| Formula | Symmetry | Theory | Result |
|---|---|---|---|
| HfTa2TiSi2 | Pmc21 | MACE-MPA-0 (machine-learned potential) | conventional cell volume 199.5 Å³; number of atoms in the cell 12 |
| monoclinic RuPd₃Ir₂Si₃ | Cm | r²SCAN+SOC | unit cell volume 507.1 Å³; number of atoms in the cell 36 |
| Sr3VPO8 | R3m | DFT-HSE06 | cell volume (hexagonal axes, Z = 3) 527.0 Å³ |
| cubic VFeCoSn | F4̄3m | DFT-r2SCAN | volume of the conventional unit cell (Z = 4) 215.7 Å³ |